{"formula": "ordered BaZr₀.₅Ti₀.₅O₃", "sg": "Fm-3m", "xc": "PBEsol", "static dielectric constant ε0": 119.3}
{"formula": "rhombohedral NbKO₃", "case": "uniaxial strain ∥ [0001]: +2%, transverse dimensions constant", "xc": "PBE", "static dielectric constant ε0": 22.1, "observed": "unstrained NbKO3 (perovskite, Amm2): static permittivity 700 (298 K)"}
{"formula": "YTlTe₂", "sg": "R-3m", "xc": "r2SCAN+rVV10", "static dielectric constant ε0": 19.7}
{"formula": "CuSrSF", "sg": "Cmme", "xc": "r2SCAN", "static dielectric constant ε0": 13.3}